DFT results

Cr2Ru (Fd-3m) by PBEsol+DMFT -> electronic heat capacity coefficient 6.375 mJ/(mol K²)
IrCo2Ni8 (C2/m), -3% uniaxial strain along [010] by PBEsol+DMFT -> electronic heat capacity coefficient 157.4 mJ/(mol K²)